DFT results

We ran r2SCAN+SOC on Al5 Ba4 Ga1 Sr1 in P6̄m2 and found that its density of states within about 0.4 eV of the Fermi level is 0.620 states/eV per atom.

When Sb1 Se3 Te4 Y8 in R3̄m is calculated with r2SCAN+rVV10, the plasma frequency is 3.17 eV, the rms Fermi velocity is 4.82 ×10⁵ m/s, the resistivity times mean free path is 26.3 ×10⁻¹⁶ Ω m², the lowest plasma frequency is 2.43 eV, the highest plasma frequency is 3.47 eV and the resistivity times mean free path along best axis is 22.3 ×10⁻¹⁶ Ω m².

When La4InSbN in Cmcm is calculated with r2SCAN+rVV10, the plasma frequency is 1.83 eV, the rms Fermi velocity is 2.33 ×10⁵ m/s, the resistivity times mean free path is 37.4 ×10⁻¹⁶ Ω m², the lowest plasma frequency is 1.59 eV, the highest plasma frequency is 1.99 eV and the resistivity times mean free path along best axis is 30.5 ×10⁻¹⁶ Ω m².

We ran r2SCAN+rVV10 on cubic ZrN(100) grown on hexagonal CdSe(112̄0) and found that its shortest distance across is 2.80 Å and its interface dipole is -2.31 eV.

When Ag16 Ca6 P1 in Im3̄m is calculated with r²SCAN, the nearest neighbours (Ag–Ag) is 2.79 Å and the nearest neighbours (Ca–P) is 2.80 Å.

We ran r²SCAN on Fe1 Pt5 in P6̄2m and found that its magnetisation is 0.70 T and its spin polarisation at Fermi level is -39 %.

When the cubic GaSb(110)/cubic CuI(110) heterojunction is calculated with HSE (remark: not checked against measurements), the valence offset (film less substrate) is 0.82 eV and the conduction offset (film less substrate) is -1.08 eV.

We ran PBEsol+DMFT at 600 K with a fixed double counting, paramagnetic on Co1 Pd3 S1 in R3̄c (double counting: fixed, bands: pbesol, kelvin: 600) and found that its paramagnet's gap by DMFT is 0.0 eV, its mass enhancement by DMFT is 2.53, its electronic heat capacity coefficient γ by DMFT, per formula unit is 31.8 mJ/(mol K²), its paramagnet's largest lasting local moment along one axis by DMFT is 1.09 μB and its largest instantaneous local moment along one axis by DMFT is 1.61 μB.

When LaS on diamond(001) is calculated with r²SCAN, the interface energy is 3.97 J/m².

When Ba1 Bi1 Li1 Te3 in P2₁/m is calculated with HSE, the theoretical band gap is 1.74 eV.

We ran r2SCAN+rVV10 on the (101̄) surface plane of Al1 Cs3 P2 in P2₁/c (outermost layer Cs, subsurface Cs and 2 Cs) and found that its outer atoms move out from slab middle (Cs) is -0.07 Å.

When Ga5 Hf1 Mn1 in P4/mmm is calculated with r²SCAN, the volume is 16.4 Å³/atom.

We ran r²SCAN on Rh1 Ru4 Sc5 in P4/mmm and found that its nearest neighbours (Sc–Ru) is 2.74 Å and its nearest neighbours (Sc–Rh) is 2.79 Å.

When Li10 O10 Pb1 Si2 in C2/m is calculated with HSE, the theoretical band gap is 4.01 eV.

We ran PET-MAD-S 1.6 (machine-learned potential) on In1 La2 Pt4 Sn3 in P4̄m2 and found that its lowest optical phonon at the zone centre (negative if imaginary) is -44.87 cm⁻¹.

We ran r2SCAN + spin-orbit coupling on holes in Ba3 Se1 Te2 in Immm and found that its Seebeck coefficient at 900 K (doping 1e+18 per cm³) is 675 μV/K, its Seebeck coefficient at 900 K (doping 1e+19 per cm³) is 478 μV/K, its Seebeck coefficient at 900 K (doping 1e+20 per cm³) is 286 μV/K and its Seebeck coefficient at 900 K (doping 1e+21 per cm³) is 125 μV/K.